First-principles data

Q: What does r²SCAN give for triclinic KFeRhSe3 in P-1?
A: The field gradient Vzz (Rh) is 1.09 ×10²¹ V/m² and the field gradient's asymmetry (Rh) is 0.47.

Task: estimate the TM result for a (11-20)-oriented surface of hexagonal HgP2 in P63/mmc (9.9 Å slab).
Answer: calculated band gap 0.00 eV

Task: estimate the r2SCAN and r2SCAN+rVV10 result for triclinic BaAu2SnSe3S in P1.
Answer: refractive indices for light polarised (at θ = 51° from z and φ = 137° from x) 2.468, refractive indices for light polarised (at θ = 82° from z and φ = −126° from x) 2.653 and refractive indices for light polarised (at θ = 40° from z and φ = −27° from x) 2.875

Q: What does r²SCAN give for orthorhombic Ca2In3Sn in Pmm2?
A: The interband ε2 (3 eV) is 12 and the interband ε2 (5 eV) is 4.1.

Q: What does HSE give for Si-site Os in amorphous Si4N2O5 (mean of the individual site values) (remark: this method failed its lab check in oxides; a learned potential made the glass; HSE06 spreads holes too much in silica)?
A: The effective correlation energy U (charge +1) is 1.85 eV, the effective correlation energy U (charge 0) is 1.53 eV and the effective correlation energy U (charge -1) is 1.30 eV.

Q: What does r²SCAN give for the (120) surface of ScGaN2 in Pmc21?
A: The surface energy is 1.61 J/m2.

Task: estimate the r²SCAN result for tetragonal Au2RhIn in P4/mmm.
Answer: absorption of a small sphere in water (400 to 700 nm) 14 μm²/μm³ and absorption of a small sphere in water (700 to 1350 nm) 5.7 μm²/μm³

Q: What does r2SCAN+U give for triclinic CrTi6O12 in P-1?
A: The elastic constant (C45) is -19.8 GPa, the elastic constant (C46) is -3.4 GPa and the elastic constant (C56) is 1.6 GPa.

Task: estimate the HSE result for P in place of Ge or Si at the interface of PtSi(110) on Si0.5Ge0.5(111) (1.25×10¹⁴ per cm²) (remark: the Fermi level reaches a band edge; a lone dopant may differ; an idealized interface; the same calculation in r2SCAN failed its lab check).
Answer: electron barrier 0.92 eV and hole barrier 0.00 eV

Q: What does PBEsol+DMFT at 600 K with a fixed double counting, paramagnetic give for cubic Cu3MoTe4 in P-43m?
A: The paramagnet's gap by DMFT is 0.0 eV, the mass enhancement by DMFT is 1.24, the electronic heat capacity coefficient γ by DMFT, per formula unit is 22.7 mJ/(mol K²), the largest instantaneous local moment along one axis by DMFT is 1.88 μB and the paramagnet's largest lasting local moment along one axis by DMFT is 0.60 μB.

Task: estimate the r²SCAN result for Sn3Ge2Si3 in P3m1 (at 1.5 GPa).
Answer: lowest optical phonon at the zone centre (negative if imaginary) 34.91 cm⁻¹

Q: What does SevenNet-0 (machine-learned potential) give for tetragonal Sr4Ti2MoRuO12 in I4/mmm?
A: The volume is 12.7 Å³/atom.

Q: What does r²SCAN give for rhombohedral Y2PtSe in R-3m?
A: The states at Fermi level with spin-orbit coupling is 0.57 per eV per atom.

Task: estimate the r2SCAN shifted to the HSE06 gap result for tetragonal Gd2ReO5 in P4/n.
Answer: refractive index at long wavelengths 2.37, electronic permittivity 5.60, refractive index at 589 nm 2.50, birefringence at long wavelengths 0.209, birefringence at 589 nm 0.266 and onset of direct absorption at 1 per μm 2.51 eV

Task: estimate the M06-SX result for tetragonal SrGa4Ge3 in P4/mmm.
Answer: calculated band gap 0.00 eV

Task: estimate the HSE result for cubic nickel sulphide in Fm-3m (remark: doubtful: a missing or small moment may come from starting with too little spin, or none).
Answer: energy of formation -0.24 eV/atom
As measured, NiS (α) has a formation enthalpy of -82 kJ/mol.